First-principles data

- TiSi (210)/TeO3 (01-12): r2SCAN+rVV10 shortest film–substrate distance 1.68 angstrom, interfacial dipole -3.23 eV
- NiB (010)/As2O5 (100): r2SCAN+rVV10 shortest film–substrate distance 1.86 angstrom, interfacial dipole -1.24 eV
- R3m BaTiO3(11-20) on P6/mmm Li3N(10-10): r2SCAN+rVV10 shortest film–substrate distance 1.89 angstrom
- MgSc2S4 (110)/cubic C (110): r2SCAN+rVV10 shortest film–substrate distance 1.84 angstrom
- Sn (110)/Bi2In4S9 (001): r2SCAN+rVV10 shortest film–substrate distance 2.62 angstrom, interfacial dipole -0.30 eV
- Pt2Ge (10-10)/TeO2 (101): r2SCAN+rVV10 shortest film–substrate distance 1.82 angstrom, interfacial dipole 0.15 eV
- P63/mmc Pt2B(0001) on Pbca ZnSb(010): r2SCAN+rVV10 shortest film–substrate distance 2.50 angstrom, interfacial dipole 0.843 eV
- P6/mmm YSi2(11-20) on P63mc CdS(10-10): r2SCAN+rVV10 shortest film–substrate distance 2.53 angstrom, interfacial dipole -0.93 eV
- TiSi (001)/Ga2Se3 (010): r2SCAN+rVV10 shortest film–substrate distance 2.34 angstrom, interfacial dipole -0.40 eV
- PtGe2 (110)/MgWO4 (110): r2SCAN+rVV10 shortest film–substrate distance 1.89 angstrom, interfacial dipole -0.777 eV
- YGe (010)/Cu2O (110): r2SCAN+rVV10 shortest film–substrate distance 1.99 angstrom, interfacial dipole -1.10 eV
- Nb4N5 (100)/Bi2Se3 (0001): r2SCAN+rVV10 shortest film–substrate distance 2.63 angstrom, interfacial dipole -2.09 eV